TlCuAsO4 (space group C2/c), T/K = 300 | r²SCAN | median free path (heat carriers): 3.4 nm | median speed (heat carriers): 1.4 km/s | median lifetime (heat carriers): 4.0 ps
Ca3YAs3 (space group P2_13), T/K = 300 | r²SCAN | median free path (heat carriers): 14 nm | median speed (heat carriers): 2.4 km/s | median lifetime (heat carriers): 6.1 ps
MgMnF6 (space group R-3), T/K = 300 | r2SCAN+U | median free path (heat carriers): 31 nm | median speed (heat carriers): 3.2 km/s | median lifetime (heat carriers): 8.4 ps
ordered In0.25Ga0.75Se (space group P6_3mc), T/K = 600 | r2SCAN+rVV10 | median free path (heat carriers): 39 nm | median speed (heat carriers): 1.8 km/s | median lifetime (heat carriers): 17 ps
Ca2MnWO6 (space group R3), at 600 K | r2SCAN+U | median free path (heat carriers): 12 nm | median speed (heat carriers): 3.0 km/s | median lifetime (heat carriers): 3.8 ps
CsPaOS2 (space group P2_1/m), T/K = 300 | r2SCAN+rVV10 | median free path (heat carriers): 9.5 nm | median speed (heat carriers): 1.5 km/s | median lifetime (heat carriers): 6.3 ps
BaSeS2 (space group P-42_1m), T/K = 600 | r2SCAN+rVV10 | median free path (heat carriers): 14 nm | median speed (heat carriers): 2.2 km/s | median lifetime (heat carriers): 5.1 ps
MgGa2GeN4 (space group I-42m), T/K = 600 | r²SCAN | median free path (heat carriers): 120 nm | median speed (heat carriers): 4.5 km/s | median lifetime (heat carriers): 25 ps
Cs2ZrO3 (space group Cmcm), T/K = 300 | r²SCAN | median free path (heat carriers): 3.6 nm | median speed (heat carriers): 2.7 km/s | median lifetime (heat carriers): 1.2 ps
CsNdTe2 (space group R-3m), at 300 K | r2SCAN+rVV10 | median free path (heat carriers): 15 nm | median speed (heat carriers): 1.5 km/s | median lifetime (heat carriers): 10 ps
ScSbS3 (space group P2_1/m), T/K = 600 | r2SCAN+rVV10 | median free path (heat carriers): 30 nm | median speed (heat carriers): 2.4 km/s | median lifetime (heat carriers): 12 ps
Mg2SiO4 (space group P-3m1), T/K = 600 | r²SCAN | median free path (heat carriers): 6.4 nm | median speed (heat carriers): 4.6 km/s | median lifetime (heat carriers): 1.4 ps